DFT results

Compound, Space group, Theory, Result
tetragonal Lu-In-Al compound LuInAl2, No. 123, r²SCAN, energy above competing phases 56 meV/atom; states at Fermi level 0.33 per eV per atom
HfZrB2, Amm2, r²SCAN, energy above competing phases 61 meV/atom
triclinic sodium cobalt oxide Na3Co2O5, No. 2, r²SCAN+U, energy above competing phases 46 meV/atom
monoclinic nickel gallium vanadium oxide NiGaVO5, No. 15, r²SCAN+U, energy above competing phases 44 meV/atom
NaCl-type ThGe, -, r²SCAN, energy above competing phases -153 meV/atom; states at Fermi level 0.24 per eV per atom
triclinic thallium magnesium bromide TlMg2Br6, No. 2, r²SCAN+rVV10, energy above competing phases 62 meV/atom
orthorhombic RaAlGeH, No. 31, r²SCANh, energy above competing phases 18 meV/atom
monoclinic magnesium vanadium oxide Mg3V2O5, No. 12, r²SCAN, energy above competing phases 13 meV/atom
rhombohedral rubidium sodium gold arsenide Rb2NaAu3As2, No. 166, r²SCAN+rVV10, energy above competing phases 7 meV/atom
monoclinic lithium nickel oxide LiNiO2, No. 12, r²SCAN+U, energy above competing phases 6 meV/atom
ThTiBr8, Cm, r²SCAN+rVV10, energy above competing phases 90 meV/atom
LuU4N5, I4/mmm, r²SCAN, energy above competing phases 26 meV/atom; states at Fermi level 0.55 per eV per atom